DFT results

Formula	Symmetry	Method	Result
Sr3IrO6	P21/c	r2SCAN+rVV10	volume of the conventional unit cell (Z = 2) 290.4 Å³
SnSi3	P-4m2	DFT-PBEsol	volume of the conventional unit cell 92.90 Å³; number of formula units Z 1
FeAlLa2O6	P4/mmm, #123	DFT-PBE	volume of the conventional unit cell (Z = 1) 111.5 Å³
PdLi3Te2	Immm, #71	DFT-r2SCAN	volume of the conventional unit cell 270.2 Å³; number of formula units Z 2; volume per atom 22.52 Å³
Ga2BSbAs2	P3m1, #156	DFT-PBEsol	volume of the conventional unit cell 126.2 Å³; number of formula units Z 1; volume per atom 21.04 Å³
NiRbCs2Br6	P-3m1, #164	r2SCAN+U+rVV10	volume of the conventional unit cell (Z = 1) 390.2 Å³; volume per atom 39.02 Å³
Sr2GeO4 (strontium orthogermanate)	I4/mmm, #139	DFT-HSE06	volume of the conventional unit cell 181.6 Å³; number of atoms in the cell 14; volume per atom 12.97 Å³
Mg4ZnS3Se2	R3m	PET-OMAD-S (machine-learned potential)	volume of the conventional unit cell (hexagonal axes) 696.2 Å³; number of formula units Z 3
A15 GaNb3	Pm-3n, #223	DFT-r2SCAN	volume of the conventional unit cell (8 atoms) 137.7 Å³
GaKTe2	I-42d, #122	r2SCAN+rVV10	volume of the conventional unit cell 563.4 Å³; number of formula units Z 4
Rb2PbSnO3	R3m	DFT-r2SCAN	volume of the conventional unit cell (hexagonal axes, Z = 3) 504.6 Å³
AgTi3	P6_3/mmc, #194	DFT-PBEsol	volume of the conventional unit cell 132.3 Å³; number of atoms in the cell 8
CrSnPb2S6	Amm2, #38	DFT-PBEsol	volume of the conventional unit cell 507.7 Å³; number of formula units Z 2
TiCrF5	C2/c, #15	r2SCAN+U	volume of the conventional unit cell 387.8 Å³; number of atoms in the cell 28
Al6NAs5	R3	DFT-PBEsol	volume of the conventional unit cell (hexagonal axes) 722.8 Å³; number of formula units Z 3
AlZnMn2	I4/mmm, #139	DFT-r2SCAN	volume of the conventional unit cell (Z = 2) 109.0 Å³; volume per atom 13.62 Å³
SnHfO4	I41md	DFT-r2SCAN	volume of the conventional unit cell (Z = 4) 295.4 Å³
InAl5As3P3	P3m1	DFT-HSE06	volume of the conventional unit cell (12 atoms) 269.5 Å³
Sn2OF5	C2/m, #12	DFT-HSE06	volume of the conventional unit cell 468.5 Å³; number of atoms in the cell 32
AgLiF2	C2/m, #12	DFT-PBEsol	volume of the conventional unit cell (8 atoms) 93.75 Å³
AuAgLa2O6	P2/c, #13	DFT-r2SCAN	volume of the conventional unit cell (20 atoms) 309.0 Å³
CrGa3Te5	P3m1, #156	r2SCAN+rVV10	volume of the conventional unit cell 265.4 Å³; number of formula units Z 1; volume per atom 29.49 Å³
WNi2	C2/m	DFT-r2SCAN	volume of the conventional unit cell 146.1 Å³; number of atoms in the cell 12
SnPb2S3	Immm, #71	DFT-PBEsol	volume of the conventional unit cell 300.6 Å³; number of formula units Z 2; volume per atom 25.05 Å³
MoCr2N3	P-62c, #190	SevenNet-l3i5 (machine-learned potential)	volume of the conventional unit cell (Z = 2) 106.6 Å³
SnHgCu2TeSe3	Cm, #8	r2SCANh	volume of the conventional unit cell (Z = 2) 414.2 Å³; volume per atom 25.89 Å³
CaLa2Cu2O6	I4/mmm	DFT-r2SCAN	volume of the conventional unit cell (22 atoms) 293.7 Å³
Zn2PSb3	Cmc21	PET-OMAD-S (machine-learned potential)	volume of the conventional unit cell 642.7 Å³; number of formula units Z 4
Ga2CuAgSe4	I-42m, #121	vdW-DF-cx	volume of the conventional unit cell 379.8 Å³; number of atoms in the cell 16
GaInNSb	Pmn2_1, #31	DFT-PBEsol	volume of the conventional unit cell (Z = 2) 153.8 Å³
AuAgCu2	P4/mmm	DFT-PBEsol	volume of the conventional unit cell 56.45 Å³; number of atoms in the cell 4
β-lithium sodium sulfate	-	DFT-r2SCAN	volume of the conventional unit cell 491.4 Å³; number of atoms in the cell 42